First-principles data

tetragonal TiCu5Zn2 [I4/mmm, No. 139] / DFT-r2SCAN / abs. cross section per particle volume (small sphere in water, 400–700 nm) 10 μm²/μm³ / abs. cross section per particle volume (small sphere in water, 700–1350 nm) 5.6 μm²/μm³
Mg3PtGa3Si2 [P-62m] / DFT-r2SCAN / modulus of elasticity in shear 44.6 GPa / modulus of elasticity in tension 115 GPa / Poisson's ratio 0.29 / density ρ 5.76 g/cm³ / bulk modulus B 90.2 GPa / universal anisotropy index A^U 0.00
tetragonal SiGe [P-4m2, No. 115] / DFT-r2SCAN / unit-cell edge length a 3.923 Å / c-axis lattice parameter 11.09 Å / density ρ 3.917 g/cm³ / mean nearest-neighbour (NN) spacing 2.390 Å
monoclinic Pb2(SO4)F2 [C2/c, No. 15] / DFT-r2SCAN / convex hull distance ΔE_hull 0.0 meV per atom / energy of cohesion 4.33 eV per atom / density ρ 6.98 g/cm³ / heat of formation with spin-orbit effects included -1.830 eV per atom [experimental value: density = 6.96 g/cm³ (grandreefite, single crystal, calculated from X-ray cell)]